Calculated properties

* PdAu6Sn [#38]: r2SCAN R(450 nm) 57 %, R(550 nm) 63 %, R(633 nm) 68 %, R(650 nm) 69 %
* Pd7SnSi2 [#139]: r2SCAN R(450 nm) 54 %, R(550 nm) 56 %, R(633 nm) 58 %, R(650 nm) 58 %